Simulation summary

Ba$_{3}$Ga$_{3}$N$_{5}$ (C2/c); r²SCAN; dimensionless Fröhlich coupling strength for electrons 1.46; polaron binding energy E$_{pol}$ (electron) 57 meV; polaron mass for electrons 0.44 m₀; average longitudinal optical (LO) phonon energy 38 meV
beta-Si$_{3}$N$_{4}$ (P6$_{3}$/m), Hf–B defect pair (Hf$_\text{Si}$–B$_\text{Si}$); HSE06 (remark: some electrons of B_Si–Hf_Si(-2) may be the host's own); E$_{bind}$ for (B$_\text{Si}$-Hf$_\text{Si}$)′′ from B$_\text{Si}$′ + Hf$_\text{Si}$′ (energy released on pairing) -0.05 eV
O'-form P$_{2}$O$_{5}$; HSE06; calculated minimum direct band gap 7.44 eV
CsTbSiS$_{4}$ (P2$_{1}$2$_{1}$2$_{1}$); r2SCAN+rVV10; percent expansion of the a axis for 1% volume expansion 0.34; Δb/b (%) per 1% ΔV/V 0.24; Δc/c$_{0}$ in percent at a ΔV/V$_{0}$ of 1% 0.42